First-principles data

UP2O6F2 (space group P-3m1) was studied in r2SCAN+rVV10, where its monolayer thickness t (top to bottom atomic plane) equals 6.42 angstrom, its basal spacing of the crystal equals 5.16 angstrom and its shortest interlayer contact equals 2.99 angstrom.